Simulation summary

[MACE-MPA-0 (machine-learned potential)] potassium mercury arsenide (KHgAs) (P63/mmc): unit cell volume (Z = 2) = 188.7 Å³
[DFT (r2SCAN)] Mg2GeO4 (Pnma): unit cell volume = 303.5 Å³, number of formula units Z = 4